Simulation summary

1. BaSeS2 (space group #113), p-type carriers: r²SCAN+SOC thermopower at 900 K for a doping level of 1e+18 cm⁻³ 769 μV/K, thermopower at 900 K for a doping level of 1e+19 cm⁻³ 572 μV/K, thermopower at 900 K for a doping level of 1e+20 cm⁻³ 375 μV/K, thermopower at 900 K for a doping level of 1e+21 cm⁻³ 189 μV/K